Simulation summary

| Compound | Space group | Functional | Unit cell volume [Å³] | Number of formula units Z |
|---|---|---|---|---|
| LiTb6Mg22 | Fm-3m | r2SCAN | 2849 | 4 |